AlB2P2N (P3m1) by DFT-PBE -> cell volume V 67.76 Å³, number of formula units Z 1
AlInScY (F-43m, #216) by OFR2 -> cell volume V (16 atoms) 358.0 Å³
AsNi2SbZn2 (P4mm, #99) by DFT-PBE -> cell volume V 92.14 Å³, number of formula units Z 1, volume per atom 15.36 Å³
BaNa2Pb2Te4 (C2/m, #12) by PET-OMat-S (machine-learned potential) -> cell volume V (18 atoms) 717.8 Å³
K (Im-3m) by DFT-PBE -> cell volume V (2 atoms) 147.1 Å³
YNiPb (P63/mmc) by r2SCAN+rVV10 -> cell volume V (6 atoms) 125.9 Å³, volume per atom 20.99 Å³
wurtzite BeSe (P6_3mc, #186) by MS2 -> cell volume V 67.93 Å³, number of atoms in the cell 4, volume per atom 16.98 Å³
Cu3Se8 (R-3, #148) by DFT-r2SCAN -> cell volume V (hexagonal axes) 680.5 Å³, number of atoms in the cell 33, volume per atom 20.62 Å³
Ag2MgSn (P4/mmm, #123) by WC -> cell volume V (4 atoms) 76.78 Å³
Pt4Au (C2/m) by DFT-PBEsol -> cell volume V (Z = 2) 153.9 Å³, volume per atom 15.39 Å³
Al2InSb3 (P3m1, #156) by PET-OMAD-S (machine-learned potential) -> cell volume V (6 atoms) 185.0 Å³, volume per atom 30.83 Å³
In7Ir4Rh2Sn (Pm, #6) by DFT-r2SCAN -> cell volume V (Z = 1) 287.4 Å³
OSe3Sr4 (Pm-3m, #221) by WC -> cell volume V 217.6 Å³, number of formula units Z 1, volume per atom 27.20 Å³
Zr8Ga4BC3 (R-3m) by PET-OMAD-S (machine-learned potential) -> cell volume V (hexagonal axes) 801.2 Å³, number of atoms in the cell 48
HfS6Sn2 (C2/m, #12) by r2SCAN+rVV10 -> cell volume V 413.1 Å³, number of atoms in the cell 18, volume per atom 22.95 Å³
half-Heusler NiSnTh by r2SCAN+rVV10 -> cell volume V (Z = 4) 279.2 Å³, volume per atom 23.27 Å³